Simulation summary

According to r2SCAN meta-GGA, Mg3ZnV2O8 in R-3m has a cell volume V (hexagonal axes) of 435.3 Å³ and a number of atoms in the cell of 42. According to rigid-ion Morse (force field), Sr5MgO6 in C2/m has a cell volume V of 378.9 Å³, a number of formula units Z of 2 and a volume per atom of 15.79 Å³. At the r2SCAN+U level, CuMgO2 in Cmme shows a conventional cell volume (Z = 4) of 151.2 Å³. At the r2SCAN+rVV10 level, MoWO6 in P-1 shows a unit cell volume of 202.6 Å³ and a number of formula units Z of 2. According to r2SCAN+D3(BJ), PtSnS4 in P-3m1 has a unit-cell volume (Z = 2) of 247.9 Å³ and a volume per atom of 20.66 Å³. According to r2SCAN meta-GGA, CdNi2MnSb2 in I-42d has a unit cell volume of 439.4 Å³, a number of formula units Z of 4 and a volume per atom of 18.31 Å³. According to GFN1-xTB (tight binding), Cu in I4/mmm has a unit cell volume of 28.27 Å³ and a number of atoms in the cell of 2. According to r2SCAN meta-GGA, YZn2Ga in P63/mmc has a unit-cell volume of 147.9 Å³ and a number of atoms in the cell of 8. At the PET-OMAD-S (machine-learned potential) level, Ge in Cmcm shows a volume of the unit cell of 593.4 Å³ and a number of atoms in the cell of 24. At the DFT (PBE) level, Bi2O2Se in I4/mmm shows a unit cell volume (Z = 2) of 190.9 Å³. According to rev-vdW-DF2, WAs2 in I4/mmm has a unit cell volume of 111.6 Å³ and a number of atoms in the cell of 6. At the r2SCAN+D3(BJ) level, CH7N7O4 in Pc shows a unit cell volume of 339.6 Å³ and a number of atoms in the cell of 38. At the r2SCAN meta-GGA level, AlB2-type ZrB2 shows a unit cell volume of 30.84 Å³, a number of formula units Z of 1 and a volume per atom of 10.28 Å³. At the revTPSS level, A15 IrTi3 shows a conventional cell volume of 122.7 Å³ and a number of atoms in the cell of 8. At the r2SCAN meta-GGA level, GaNi4Y4 in C2/m shows a cell volume V (18 atoms) of 345.6 Å³. At the r2SCAN meta-GGA level, IrNiMoSi2 in Pnma shows a volume of the unit cell (20 atoms) of 263.0 Å³. According to DFT (PBEsol), CdTe has a volume of the conventional unit cell (Z = 4) of 270.8 Å³. At the DFT (PBEsol) level, InAl2Cu9 in Immm shows a unit cell volume of 300.9 Å³ and a number of atoms in the cell of 24. According to r2SCAN+rVV10, PbLi2Se2 in P-3m1 has a unit cell volume of 112.8 Å³ and a number of atoms in the cell of 5. At the r2SCAN meta-GGA level, Zr2Al5Si in Pbam shows a cell volume (Z = 2) of 268.6 Å³. According to r2SCAN meta-GGA, HfPbBa3O6 in R-3c has a unit cell volume (hexagonal axes) of 1177 Å³, a number of formula units Z of 6 and a volume per atom of 17.84 Å³. According to SCAN+rVV10, NaTlS in P3m1 has a cell volume V of 77.99 Å³, a number of atoms in the cell of 3 and a volume per atom of 26.00 Å³. According to DFT (PBEsol), Fe2Ni3Co in P2/m has a conventional cell volume (Z = 1) of 63.99 Å³ and a volume per atom of 10.66 Å³. At the r2SCAN+rVV10 level, Be3ThLa2Si3 in P63/mmc shows a conventional cell volume (Z = 2) of 358.0 Å³.